DFT results

Be₃Ga₄Si₃B₂N₁₂ (space group Pc) by DFT-HSE06 → total magnetic moment per formula unit 0.00 μB
NiCoO(PO₄) (space group C2/c) by DFT-r2SCAN → total magnetic moment per formula unit 0.00 μB
Au₄CoCuSn₂ (space group I4mm) by DFT (LDA) (remark: another spin order may be lower) → total magnetic moment per formula unit 1.14 μB
Fe₂Al (space group P3̄m1) by DFT-r2SCAN → total magnetic moment per formula unit 4.80 μB
VAu₃ (space group Pm3̄m) by DFT-HSE06 (remark: other calculations of this phase find no net moment) → total magnetic moment per formula unit 3.22 μB
Co₂AlGe₂ (space group P3m1) by r²SCAN+rVV10 → total magnetic moment per formula unit 0.00 μB
CuBS2 (space group P-4m2) by DFT-PBE → total magnetic moment per formula unit 0.00 μB
beta-VTeO4 (space group P21/c) by r²SCANh (remark: the magnetic order is undecided) → total magnetic moment per formula unit 1.00 μB
NiZr2S4 (space group C2/m) by DFT-r2SCAN → total magnetic moment per formula unit 0.00 μB
Mg2VPt9 (space group P4/mmm) by DFT-r2SCAN → total magnetic moment per formula unit 0.00 μB
Heusler MnPd₂Sn by DFT-r2SCAN → total magnetic moment per formula unit 4.37 μB
Hf₃IrAu₂Al₃ (space group P6̄) by DFT-r2SCAN → total magnetic moment per formula unit 0.00 μB